r2SCAN+rVV10 run on MnNbO4 in I41md finished: unit cell volume = 264.7 Å³, number of atoms in the cell = 24, volume per atom = 11.03 Å³
HSE06 run on Ca2 Sn1 Te3 in P3̄m1 finished: unit cell volume = 196.1 Å³, number of formula units Z = 1, volume per atom = 32.68 Å³
LDA run on C1 Ge2 Si1 in P4̄m2 finished: unit cell volume (4 atoms) = 64.01 Å³
r2SCAN run on Pb3Y4F18 in I-43m finished: unit cell volume (Z = 2) = 663.0 Å³
r2SCAN run on InAsF6 in R-3 finished: unit cell volume (hexagonal axes) = 363.4 Å³, number of atoms in the cell = 24
r2SCAN+D3(BJ)-ATM run on Cu2 Ga1 Mg3 Y3 in P6̄2m finished: unit cell volume (Z = 1) = 194.0 Å³, volume per atom = 21.55 Å³
r2SCAN run on Sc3AlO in Pm-3m finished: unit cell volume (5 atoms) = 83.51 Å³, volume per atom = 16.70 Å³
PET-OMAD-S (machine-learned potential) run on Pb1 Sr2 Te4 Zn1 in P2/m finished: unit cell volume (Z = 1) = 257.9 Å³